Computed values

- AuI (space group P42/ncm): r2SCAN+D3 unit-cell volume (Z = 4) 258.6 Å³, volume per atom 32.32 Å³
- rhombohedral CdGaAsSe (space group R3m, no. 160): PET-OMat-S (machine-learned potential) unit-cell volume (hexagonal axes, Z = 3) 319.6 Å³
- Zn2GaPN4 (space group I-4): PBEsol+U cell volume (Z = 2) 162.5 Å³
- rhombohedral Cs$_{2}$Rb$_{3}$KTa$_{2}$O$_{8}$ (space group R3, no. 146): PBE0 unit cell volume (hexagonal axes) 3495 Å³, number of formula units Z 9
- orthorhombic MgH$_{2}$ (space group Pnma, no. 62): r²SCAN conventional cell volume (12 atoms) 96.90 Å³, volume per atom 8.075 Å³
- tetragonal Ba$_{3}$Sc$_{2}$S$_{6}$ (space group I4/mmm, no. 139): PBEsol volume of the conventional unit cell (22 atoms) 586.3 Å³
- GaAl2PAs2 (space group P3m1): ωB97X volume of the unit cell (6 atoms) 131.8 Å³
- monoclinic Li$_{3}$Mg$_{2}$ReO$_{6}$ (space group C2/m, no. 12): r²SCAN cell volume V 221.8 Å³, number of formula units Z 2, volume per atom 9.240 Å³
- tetragonal SbBO$_{4}$ (space group I4$_{1}$/amd, no. 141): r²SCAN volume of the conventional unit cell 215.5 Å³, number of formula units Z 4
- Rh2TiSn (space group I4/mmm): r²SCAN unit cell volume (Z = 2) 124.1 Å³, volume per atom 15.51 Å³
- hexagonal TaAuCu (space group P$\bar{6}$m2, no. 187): MACE-MPA-0 (machine-learned potential) unit cell volume (Z = 1) 46.94 Å³, volume per atom 15.65 Å³
- tetragonal TiCuSn (space group I4/mmm, no. 139): r²SCAN volume of the unit cell 206.9 Å³, number of atoms in the cell 12